Calculated properties

According to PBEsol+DMFT, Al2C4Ta3Ti3 in P-3m1 has an electronic heat capacity coefficient γ of 9.58 mJ/(mol K²). At the PBEsol+DMFT level, TiZn2 in P-62m shows an electronic heat capacity coefficient γ of 5.196 mJ/(mol K²).